| Crystal | Space group | Case | Theory | Remark | Result | expt. |
|---|---|---|---|---|---|---|
| monoclinic Hf$_{2}$Mg$_{3}$N$_{6}$Zr | C2/m, No. 12 | - | r²SCAN | - | energy above the convex hull 13 meV/atom; cohesive energy 6.00 eV/atom; D$_{calc}$ 7.41 g/cm³; formation energy with SOC -1.642 eV/atom | - |
| monoclinic GeS$_{5}$Sc$_{5}$ | C2/m, No. 12 | - | r²SCAN | - | formation energy per atom -1.98 eV/atom | - |
| tetragonal CGa$_{2}$La$_{4}$ | I4/mmm, No. 139 | - | r²SCAN | - | product of resistivity and electron mean free path along the least favourable axis 353 ×10⁻¹⁶ Ω m² | - |
| β-TaNO | P21/c | +2% biaxial strain in the (001) plane | vdW-DF2 | - | E$_{strain}$ 12.74 meV/atom; direction-averaged in-plane stress σ$_{ip}$ (positive for tension) 8.697 GPa | - |
| Ba3CaH7 | Cmcm | - | r²SCAN | - | formation energy per atom -0.56 eV/atom | - |
| monoclinic Au$_{3}$P$_{7}$Sn | P2$_{1}$/m, No. 11 | point defect $\mathrm{V_{Sn}}$ | r2SCAN with HSE06 band edges | further charges may be stable | number of singly occupied orbitals in the -2 charge state 0.00; number of singly occupied orbitals in the -3 charge state 1; number of singly occupied orbitals in the -4 charge state 0.00 | - |
| Sc3Ir2Si4 | C2/m | - | r²SCAN | - | unscreened plasma energy of the conduction electrons 2.90 eV; minimum unscreened plasma energy over polarizations 2.02 eV; lowest bulk plasmon energy 18.35 eV; solar absorptivity of the opaque material 48 %; luminous transmittance of a 10 nm thick film 26 %; width of the energy range where the principal components of Re ε differ in sign 0.00 eV | - |
| tetragonal AgCuSn | P4/nmm, No. 129 | - | GGA-PBEsol | - | frequency of the lowest Γ-point optical mode (negative values denote imaginary frequencies) 57.37 cm^-1; basal-plane ρ$_{e}$-ph at 300 K 7.188 μΩ cm; c-axis electron-phonon resistivity at 300 K 9.390 μΩ cm; EPC constant λ 0.385; electron mean free path at 300 K 12.80 nm | - |
| monoclinic Al$_{6}$IrRh$_{5}$ | C2/m, No. 12 | - | LDA | - | DOS near E$_{F}$ (about ±0.4 eV) 0.342 states/eV per atom | - |
| hexagonal BCo$_{4}$Tb | P6/mmm, No. 191 | - | r2SCAN, with independent particles | - | extinction coefficient k of the film at 248 nm 1.98; film n at 248 nm 1.71 | - |
| monoclinic ordered Sr$_{0.5}$Ca$_{0.5}$N | C2/m, No. 12 | - | r²SCAN | - | K$_{0}$ 55 GPa | - |
| cubic Cr$_{5}$CuS$_{8}$ | F$\bar{4}$3m, No. 216 | - | r²SCAN | - | D$_{calc}$ 3.91 g/cm³; signed distance to the hull of all other phases (positive above) 15 meV/atom; cohesive energy 4.16 eV/atom; N(E$_{F}$) 0.35 per eV per atom | - |
| Ag2ZnSn | P4/mmm | - | HSE06 | - | calculated bandgap energy 0.00 eV | - |
| amorphous Ba$_{0.8}$Ge$_{0.2}$O$_{1.2}$ on top of GaSb | - | - | dielectric-dependent PBE0 | a learned potential made the glass; this method failed its lab check | calculated insulator bandgap E$_{g}$ 4.671 eV | - |
| Ba2MgPtO6 | Fm-3m | - | r²SCAN | - | K$_{0}$ 132 GPa | - |
| layered perovskite F$_{4}$MnRb$_{2}$ | - | - | r2SCAN+U | - | critical temperature for antiferromagnetic order 33 K; magnetic ordering temperature in the mean-field approximation 81 K; Weiss constant θ -84 K; spin-wave bandwidth 8.3 meV; maximum magnon velocity 3.8 km/s | Néel temperature = 38.4 K (neutron diffraction) |
| monoclinic AgO$_{6}$SiTe | C2/c, No. 15 | - | r²SCAN | - | ratio of bulk to shear moduli (K/G) 2.31; longitudinal speed of sound 5.86 km/s; transverse sound velocity 3.07 km/s; Debye velocity 3.43 km/s; Θ$_{D}$ 455 K; κ$_{min}$ 1.3 W/m-K | - |
| Fr3RbCu4 | Pmmm | - | PBEsol+SOC | doubtful: it includes the strain energy of another functional's geometry | formation energy per atom 0.63 eV/atom | - |
| tetragonal CoCrN$_{2}$ | I$\bar{4}$2d, No. 122 | - | r²SCAN | - | imaginary part of the interband dielectric function at 3 eV 12; imaginary part of the interband dielectric function at 5 eV 6.9 | - |
| As1 Ga1 S3 | #36 | - | r²SCAN | - | electronic contribution to the dielectric constant from r2SCAN 9.02 | - |
| KCa2MnCl8 | P2/m | - | r2SCAN+U+rVV10 | - | magnetic moment 0.00 Bohr magnetons per atom | - |
| tetragonal GeSc$_{2}$Se | I4$_{1}$/amd, No. 141 | - | r²SCAN | - | formation energy per atom -1.43 eV/atom | - |
| interface of InAlP (In content 43.75%) with ZnMgSe (Zn content 81.25%), pseudomorphic on Zn$_{0.8125}$Mg$_{0.1875}$Se(110) | - | - | HSE06+SOC | - | VBM of In$_{0.4375}$Al$_{0.5625}$P relative to Zn$_{0.8125}$Mg$_{0.1875}$Se 0.413 eV; calculated band gap of In$_{0.4375}$Al$_{0.5625}$P 2.171 eV; calculated band gap of Zn$_{0.8125}$Mg$_{0.1875}$Se 2.487 eV | - |
| monoclinic CeS$_{4}$SmTl$_{2}$ | P2/m, No. 10 | - | r2SCAN+rVV10 | - | magnetic moment at the cerium sites with the 4f moments of samarium omitted 0.99 μB | - |
| La2Rh3Al5 | Ibam | - | r²SCAN | - | G 38.5 GPa; Young modulus 103 GPa; Poisson's ratio σ 0.34; D$_{calc}$ 6.26 g/cm³; inverse volume compressibility 108 GPa; universal anisotropy index (5G_V/G$_{R}$ + K$_{V}$/K$_{R}$ − 6) 0.52 | - |
| Ti4Ag9C3 | P-3m1 | - | r²SCAN | - | line resistivity at 8 nm linewidth and 300 K (square cross-section, r2SCAN) 16.4 μΩ cm; Ziman resistivity ρ$_{e}$-ph at T = 77 K (r²SCAN) 1.36 μΩ cm; r2SCAN Drude scattering time τ at 300 K 23.9 fs; temperature coefficient of the phonon-limited resistivity at 300 K in r2SCAN 0.399 % per K; maximum-to-minimum directional resistivity ratio 3.99; ρ$_{ph}$(300 K) along the most conductive axis 6.87 μΩ cm | - |
| orthorhombic B$_{8}$Co$_{3}$Cr$_{3}$ | Pmm2, No. 25 | - | r²SCAN | - | formation energy per atom -0.31 eV/atom | - |
| monoclinic MnO$_{12}$P$_{3}$SrTi | Cc, No. 9 | - | r2SCAN+U and HSE06 | - | electronic part of the relative permittivity (ε$_{el}$) 3.20; refractive index (RI) 1.79; birefringence Δn 0.055; R (below E$_{g}$) 0.080; α$_{el}$ 23.7 Å³ per formula unit; maximum polar LO phonon wavenumber 1245 cm^-1 | - |
| cubic IrO$_{6}$W | Fm$\bar{3}$m, No. 225 | point defect $\mathrm{Mo_{W}}$, sublattice concentration 1/4 | LDA | doubtful: a missing or small moment may come from starting with too little spin, or none | M$_{tot}$ per cell 0.001 μB; largest local spin magnetic moment μ$_{spin}$ 0.001 μB | - |
| orthorhombic CoNi | Pbcm, No. 57 | (021) face | r²SCAN | - | work function Φ 4.80 eV | - |
| rhombohedral P$_{2}$SrTh | R$\bar{3}$m, No. 166 | - | a fit to the RPA's screening (on r2SCAN's bands) | - | screening wave vector 1.25 Å⁻¹ | - |
| tetragonal Rh$_{2}$Sn$_{2}$Zn | P4/mbm, No. 127 | - | r²SCAN | - | partial DOS of Rh 4d states at E$_{F}$ per eV and Rh atom 0.30; partial DOS of Zn 3d states at E$_{F}$ per eV and Zn atom 0.004; partial DOS of Sn 5s states at E$_{F}$ per eV and Sn atom 0.033; partial DOS of Sn 5p states at E$_{F}$ per eV and Sn atom 0.23 | - |